First-principles data

Task: estimate the HSE result for Al2 B2 Co3 [Cmmm, no. 65].
Answer: V/N 9.5 Å³ per atom

Q: What does r²SCAN+rVV10 give for Ag2 Cu1 Se4 Te1 [I-4, no. 82]?
A: The number of electrons in occupied 4d states per Ag atom is 9.8, the DOS-weighted average of E − EF over occupied Ag 4d states is -3.90 eV, the number of electrons in occupied 3d states per Cu atom is 9.7, the DOS-weighted average of E − EF over occupied Cu 3d states is -2.47 eV, the number of electrons in occupied 5s states per Te atom is 1.9 and the DOS-weighted average of E − EF over occupied Te 5s states is -12.37 eV.

Q: What does r²SCAN give for Ni1 Pd9 Sn2 [P4/mmm, no. 123]?
A: The fractional change in magnetic moment per fractional change in volume is 0.56 and the bulk modulus −V(∂P/∂V) is 168 GPa.

Task: estimate the r²SCAN+rVV10 result for gadolinium tantalate (11-1) on silica(001) (I-42d).
Answer: shortest film–substrate distance 1.63 Å and interface dipole -2.80 eV

Q: What does r²SCAN give for O7 Si2 Sr1 Ti1 [Cmcm, no. 63]?
A: The bulk elastic modulus is 105 GPa.

Task: estimate the r²SCAN result for YbHCl [P4/nmm] (at 300 K).
Answer: lattice thermal conductivity κL in the a direction 4.0 W/m·K, κph ∥ b 4.0 W/m·K and κL along c 1.4 W/m·K

Task: estimate the r²SCAN result for Ba2 In2 O5 [C2/c, no. 15].
Answer: formation energy -2.29 eV per atom

Q: What does r²SCAN+rVV10 give for Au4 Bi5 Mg1 [C2/m, no. 12]?
A: The maximum ρλ over the transport axes is 37.1 ×10⁻¹⁶ Ω m².

Task: estimate the r²SCAN result for Au1 I4 K1 O12 [P1, no. 1].
Answer: Pugh's ratio B/G 1.34, longitudinal speed of sound 2.78 km s⁻¹, transverse elastic wave velocity vt 1.70 km s⁻¹, Debye sound velocity vD 1.88 km s⁻¹, characteristic Debye temperature Θ 219 K and lower limit of lattice thermal conductivity 0.53 W/m·K

Task: estimate the PET-OMat-S (machine-learned potential) result for Cl2 K1 Tl1 [Fm-3m, no. 225].
Answer: Voigt–Reuss–Hill shear modulus 8.07 GPa, Young's modulus (Voigt–Reuss–Hill average) 21.42 GPa, elastic stiffness coefficient c11 44.28 GPa, elastic stiffness coefficient c12 8.92 GPa, elastic stiffness coefficient c44 4.47 GPa and Poisson's ratio (Voigt–Reuss–Hill average) 0.328

Q: What does r²SCAN+D3(BJ) give for Cu2 O1 Rb2 Se1 [Amm2, no. 38]?
A: The formation energy is -0.84 eV per atom.

Q: What does HSE give for Vac_Mg in ordered Mg0.5Cd0.5Te [Cm, no. 8] (site 2a at 0.25 0 0.75) (remark: further charges may be stable)?
A: The ε(2+/0) − Ev is 0.50 eV, the Ec − ε(2+/0) is 1.88 eV, the acceptor ionization energy (0/-) is 0.82 eV, the Ec − ε(0/-) is 1.57 eV, the ε(-/2-) − Ev is 0.84 eV and the Ec − ε(-/2-) is 1.54 eV.

Task: estimate the r²SCAN result for Cu2 Ir1 Ni5 [Immm, no. 71].
Answer: rigidity modulus 93.8 GPa, tensile modulus 246 GPa, negative ratio of transverse to axial strain 0.31, mass density 11.3 g/cm3, bulk modulus −V(∂P/∂V) 216 GPa and Ranganathan–Ostoja-Starzewski anisotropy index 1.1

Task: estimate the MACE-MPA-0 (machine-learned potential) result for Cu2NiSiO4 [P2/m] (-1.6% uniaxial strain along [001]).
Answer: V/N 10.5 Å³ per atom

Q: What does GGA-PBEsol give for Sc2ZrZn3 [P4/mmm]?
A: The bulk elastic modulus is 93 GPa.

Q: What does r²SCAN give for Ba1 Mg2 Zn4 [I4/mmm, no. 139]?
A: The ratio of the two largest principal plasma energies (smaller/larger) is 0.86, the flat-surface absorptance averaged over the solar spectrum is 30 %, the visible light transmittance of a film 10 nm thick is 16 %, the localised surface plasmon Q factor (−ε1/ε2) for 350 nm light is 1.55, the reflectance at 350 nm is 74 % and the reflectance contrast between polarisations at 350 nm is 4 points.

Task: estimate the r²SCAN result for C1 Fe1 Y1 [P4_2/mmc, no. 131].
Answer: stiffness coefficient c11 298 GPa, stiffness coefficient c12 37.6 GPa, stiffness coefficient c13 55.0 GPa, stiffness coefficient c33 191 GPa, stiffness coefficient c44 47.7 GPa and stiffness coefficient c66 37.8 GPa

Q: What does r²SCAN+rVV10 give for calcium hydroxide (0001) on ML indium monoselenide (remark: an idealized interface; this method failed its lab check)?
A: The inverse interface capacitance 1/Ci (ions frozen) is 9.2 m²/F and the excess equivalent oxide thickness Δteq at fixed ionic positions is 3.2 Å.

Task: estimate the r²SCAN result for gamma′-V2O5 [Pnma].
Answer: Fröhlich polaron constant α of conduction electrons 3.22, electron polaron stabilization energy 286 meV, electron effective mass including polaronic renormalisation 4.8 m₀, hole Fröhlich parameter αh 3.15, hole polaron binding energy 279 meV and polaron-renormalized hole effective mass 4.8 m₀

Q: What does r²SCAN+rVV10 with HSE06 band edges give for a Pm(0001)/aluminum phosphide (110) stack (remark: this method failed a lab check: a barrier's change between two metals on one substrate; 4f levels left out)?
A: The barrier height ΦBn is 0.66 eV and the barrier height ΦBp is 1.61 eV.

Task: estimate the r²SCAN+rVV10 result for ruthenium dioxide (101) on indium phosphide (110).
Answer: shortest film–substrate distance 1.64 Å and interface dipole 0.598 eV

Task: estimate the r²SCAN result for Ag1 Gd1 Ge1 [P-62m, no. 189].
Answer: rigidity modulus 52.6 GPa, tensile modulus 131 GPa, negative ratio of transverse to axial strain 0.25, mass density 8.86 g/cm3, bulk modulus −V(∂P/∂V) 87.5 GPa and Ranganathan–Ostoja-Starzewski anisotropy index 0.15

Task: estimate the r²SCAN result for La5YCo3 [C2/m].
Answer: average Bader volume per La atom 30.9 Å³, average Bader volume per Y atom 24.0 Å³ and average Bader volume per Co atom 29.5 Å³

Task: estimate the r²SCAN result for YbAgSb [Pnma].
Answer: principal EFG component Vzz at the Ag site -1.88 ×10²¹ V/m², EFG asymmetry parameter η at the Ag site 0.66, principal EFG component Vzz at the Sb site 16.8 ×10²¹ V/m², EFG asymmetry parameter η at the Sb site 0.56, size of the Sb NMR quadrupolar coupling CQ 221 MHz and highest NQR transition frequency for Sb 62.9 MHz

Task: estimate the HSE result for Vac_O in As2 Ge1 O4 [P2_1/c, no. 14] (site 4e at 0.46 0.11 0.75) (remark: further charges may be stable).
Answer: ε(2+/0) − Ev 1.05 eV and Ec − ε(2+/0) 2.93 eV

Q: What does r²SCAN with spin–orbit coupling give for holes in Al1 N1 [Fm-3m, no. 225]?
A: The thermopower S with 1e+18 carriers/cm³ at 900 K is 782 μV/K, the thermopower S with 1e+19 carriers/cm³ at 900 K is 584 μV/K, the thermopower S with 1e+20 carriers/cm³ at 900 K is 386 μV/K and the thermopower S with 1e+21 carriers/cm³ at 900 K is 197 μV/K.

Task: estimate the r²SCAN result for Cu1 Li4 Si2 Zn1 [P-4m2, no. 115].
Answer: smallest principal plasma frequency ħω_p 5.36 eV, ratio of the two largest principal plasma energies (smaller/larger) 1, flat-surface absorptance averaged over the solar spectrum 43 %, visible light transmittance of a film 10 nm thick 74 %, localised surface plasmon Q factor (−ε1/ε2) for 633 nm light 0.00 and reflectance at 633 nm 11 %

Task: estimate the HSE06 with spin–orbit coupling result for holes in Bi2 S3 [C2/m, no. 12].
Answer: thermopower S with 1e+18 carriers/cm³ at 600 K 557 μV/K, thermopower S with 1e+19 carriers/cm³ at 600 K 396 μV/K, thermopower S with 1e+20 carriers/cm³ at 600 K 207 μV/K and thermopower S with 1e+21 carriers/cm³ at 600 K 74 μV/K

Q: What does r²SCAN give for Cd1 Cu2 Ge1 S2 Se2 [C2, no. 5]?
A: The principal EFG component Vzz at the Ge site is -0.69 ×10²¹ V/m², the EFG asymmetry parameter η at the Ge site is 0.01, the size of the Ge NMR quadrupolar coupling CQ is 3.26 MHz, the highest NQR transition frequency for Ge is 0.544 MHz, the principal EFG component Vzz at the Se site is 28.2 ×10²¹ V/m² and the EFG asymmetry parameter η at the Se site is 0.21.

Q: What does SG4 give for Bi1 In1 Mg1 [F-43m, no. 216]?
A: The Voigt–Reuss–Hill shear modulus is 13.91 GPa, the Young's modulus (Voigt–Reuss–Hill average) is 37.44 GPa, the elastic stiffness coefficient c11 is 70.88 GPa, the elastic stiffness coefficient c12 is 25.47 GPa, the elastic stiffness coefficient c44 is 9.90 GPa and the Poisson's ratio (Voigt–Reuss–Hill average) is 0.346.

Task: estimate the HSE06 with spin–orbit coupling result for holes in 1T-PtSe2 [P-3m1, no. 164].
Answer: thermopower S with 1e+18 carriers/cm³ at 900 K -104 μV/K, thermopower S with 1e+19 carriers/cm³ at 900 K -92 μV/K and thermopower S with 1e+20 carriers/cm³ at 900 K 30 μV/K

Task: estimate the r²SCAN result for Mg2 Rh3 Y1 [P-3m1, no. 164].
Answer: interband imaginary permittivity ε″ at 3 eV 8.8 and interband imaginary permittivity ε″ at 5 eV 5.8